Calculated properties

Formula & Space group & Functional & Remark & Result \\
\hline
ScRuAl5 & P4/mmm & r2SCAN & - & bulk modulus 109 GPa \\
(SiO2)0.81(Al2O3)0.107(P2O5)0.083 glass & - & r²SCAN+rVV10 & a learned potential made the glass; this method failed its lab check; its conductivities tend to be low & Allen-Feldman thermal conductivity (100 K) 0.444 W/(m K); Allen-Feldman thermal conductivity (150 K) 0.611 W/(m K); Allen-Feldman thermal conductivity (200 K) 0.728 W/(m K); Allen-Feldman thermal conductivity (250 K) 0.812 W/(m K); Allen-Feldman thermal conductivity (400 K) 0.966 W/(m K); Allen-Feldman thermal conductivity (500 K) 1.02 W/(m K) \\
Zr6IrSb2 & P-62m & LDA & doubtful: it includes the strain energy of another functional's geometry & energy of formation -0.7 eV/atom \\
TaTiMn & Imma & PET-OMat-S (machine-learned potential) & - & energy of formation -0.2 eV/atom \\